Simulation summary

compound	space group	theory	remark	result
MgZn$_3$GaAsSe$_4$	R3m, rhombohedral	r²SCAN	-	total spin moment 0.00 μB per formula unit
La$_3$Ga$_5$SnO$_{14}$	P3, trigonal	r²SCAN	-	total spin moment 0.00 μB per formula unit
BaAl$_3$Si$_3$	Pm-3n, cubic	r²SCAN	-	net moment per formula unit 0.00 μB
RaGa$_2$O$_4$	I-4, tetragonal	r²SCAN	-	net moment per formula unit 0.00 μB
ScFe$_2$	Fd-3m, cubic	RPBE	-	magnetic moment 2.62 μB per formula unit
TiReSSe$_3$	P3m1, trigonal	LDA	-	net moment 0.00 μB/formula unit
K$_4$SrU$_3$O$_{12}$	Im-3m, cubic	r2SCAN+rVV10	-	magnetic moment per formula unit 0.00 μB
Ti9Si12Se2S	Pmmn	r²SCAN	-	total spin moment per formula unit 0.00 μB
TlF	I-43d	r2SCAN+rVV10	-	magnetic moment 0.00 μB/formula unit
Sn$_2$GeO$_4$	P2$_1$/c, monoclinic	HSE	-	magnetic moment 0.00 μB per formula unit
Mg$_{10}$Hg$_2$B$_{18}$O$_{39}$	Cm, monoclinic	r²SCAN	-	net moment 0.00 μB/formula unit
La$_3$GdY$_4$Bi$_4$	C2/m, monoclinic	HSE	another spin order may be lower	total spin moment per formula unit 8.53 μB
CaIr$_2$C	P4/mmm, tetragonal	r²SCAN	-	net moment per formula unit 0.00 μB
MnNiP	Pnma, orthorhombic	r²SCAN	-	total moment μ$_{tot}$ 0.00 μB per formula unit
LiTa2Se4	Pnnm	r2SCAN+rVV10	-	magnetic moment 0.00 μB per formula unit
Mn$_3$Si$_2$Te$_6$	P-31c, trigonal	GGA-PBEsol	not the ground state	net magnetic moment 12.61 μB/formula unit
Pu$_3$Al	Pm-3m, cubic	r²SCAN	-	total moment μ$_{tot}$ 17.55 μB per formula unit
CaNb$_2$S$_4$	Pbcm, orthorhombic	r²SCAN	-	magnetic moment 0.00 μB/formula unit
MgIrSb	F-43m	GGA-PBE	-	total magnetic moment 0.00 μB per formula unit
VFe$_6$Ir	P4/mmm, tetragonal	WC	doubtful; another spin order may be lower	total moment μ$_{tot}$ 12.86 μB per formula unit
TlNi$_2$Te$_2$	I4/mmm, tetragonal	r2SCAN+rVV10	-	net moment 1.06 μB/formula unit
Ba$_3$Ru$_2$P$_4$	P-1, triclinic	r²SCAN	-	total magnetic moment 0.00 μB per formula unit
InGaS3	Cmc21	HSE06+D3	-	total spin moment 0.00 μB/formula unit
PtWO$_4$	Cmmm, orthorhombic	r2SCAN+rVV10	-	net magnetic moment 0.00 μB/formula unit